Calculated properties

| formula | symmetry | theory | remark | result |
|---|---|---|---|---|
| Ba2GaAl | R3m | PET-OMat-S (machine-learned potential) | - | unit cell volume (hexagonal axes) 490.9 Å³; number of formula units Z 3 |
| yttrium platinum oxide Y2PtO5 | C2/m | r2SCAN meta-GGA | - | unit-cell volume (Z = 4) 416.3 Å³ |
| intermetallic TaNbRu2 | P2/m | PET-OMat-S (machine-learned potential) | - | unit-cell volume 128.8 Å³; number of formula units Z 2 |
| Sc3AlN4 | Pm-3m | DFT-LDA | - | cell volume (8 atoms) 82.89 Å³ |
| intermetallic PtCuAl2 | P2/m | DFT (PBEsol) | - | volume of the unit cell (Z = 1) 55.74 Å³ |
| intermetallic TiNbAu | P4/nmm | r2SCAN meta-GGA | - | unit cell volume (6 atoms) 103.4 Å³ |
| NiSe5SF2 | P1 | r²SCAN+rVV10 | - | cell volume V (9 atoms) 189.2 Å³; volume per atom 21.02 Å³ |
| lutetium molybdenum iron oxide LuMo2FeO8 | P1 | PBE+U | - | unit-cell volume (Z = 2) 292.6 Å³; volume per atom 12.19 Å³ |
| BaSrCrNbO6 | F-43m | HSE06 hybrid DFT | not the ground state | conventional cell volume 503.1 Å³; number of formula units Z 4; volume per atom 12.58 Å³ |
| MgLaAg2Ga2 | P-3m1 | DFT (PBEsol) | - | unit cell volume 122.8 Å³; number of atoms in the cell 6 |
| GaB3P4 | P-43m | GFN1-xTB (tight binding) | - | conventional cell volume (Z = 1) 117.0 Å³ |
| Mg2SiGeO6 | Cm | rigid-ion Morse (force field) | - | volume of the unit cell 213.2 Å³; number of formula units Z 2 |
| intermetallic YScZn | Pnma | r2SCAN meta-GGA | - | unit cell volume (Z = 4) 276.6 Å³ |
| KLaHfRuO6 | F-43m | MACE-MPA-0 (machine-learned potential) | - | conventional cell volume (40 atoms) 528.1 Å³ |
| Re3Se4Br | P-1 | r²SCAN+rVV10 | - | unit cell volume (Z = 2) 372.8 Å³ |
| Si2BAs | I-42d | r2SCAN meta-GGA | - | cell volume V 259.4 Å³; number of formula units Z 4 |
| Hf3ZrS8 | Pmm2 | SevenNet-0 (machine-learned potential) | - | unit-cell volume 245.9 Å³; number of formula units Z 1 |
| Hf2Pt2Se7Te | P3m1 | DFT-LDA | - | conventional cell volume 266.1 Å³; number of formula units Z 1 |
| intermetallic LuYRh2 | Fm-3m | DFT (PBEsol) | - | cell volume (Z = 4) 299.7 Å³ |
| terbium cobalt germanide Tb3Co4Ge13 | Pm-3n | r2SCAN meta-GGA | - | unit cell volume 665.6 Å³; number of formula units Z 2; volume per atom 16.64 Å³ |
| intermetallic TiPd5 | Cmmm | HSE06 hybrid DFT | - | conventional cell volume 177.7 Å³; number of atoms in the cell 12; volume per atom 14.81 Å³ |
| intermetallic NbAg7 | Fm-3m | PET-OMat-S (machine-learned potential) | - | volume of the unit cell 579.7 Å³; number of atoms in the cell 32 |
| B2 PdAl | Pm-3m | optB88-vdW | - | volume of the unit cell (Z = 1) 29.35 Å³; volume per atom 14.67 Å³ |
| strontium zinc molybdenum oxide Sr2ZnMoO6 | I4/m | DFT (PBEsol) | - | cell volume V (20 atoms) 244.9 Å³ |
| intermetallic Zr3ScFe2Pd2 | I4mm | r2SCAN meta-GGA | - | unit cell volume (16 atoms) 278.4 Å³ |
| intermetallic ZnMnPd6 | P4/mmm | optPBE-vdW | - | unit cell volume (Z = 1) 121.2 Å³ |
| CaPt2GeSi | P4/nmm | r²SCAN+SOC | - | cell volume V (10 atoms) 180.0 Å³ |
| magnesium beryllium sulfide Mg2BeS3 | Cc | MACE-MPA-0 (machine-learned potential) | - | cell volume (24 atoms) 476.9 Å³ |
| Zr4GeC2P | P-6m2 | PET-OMAD-S (machine-learned potential) | - | unit-cell volume (Z = 1) 126.0 Å³ |
| ordered Ge0.5Sn0.5S0.5Se0.5 | Cm | SevenNet-0 (machine-learned potential) | doubtful: it relaxed to a cell whose proportions differ from the given one's by over 8% | unit-cell volume 416.6 Å³; number of atoms in the cell 16; volume per atom 26.04 Å³ |
| Ga3NSb2 | P3m1 | DFT (PBEsol) | - | unit cell volume (Z = 2) 270.8 Å³ |
| CrB-type NbB | Cmcm | r2SCAN meta-GGA | - | cell volume V (8 atoms) 91.34 Å³ |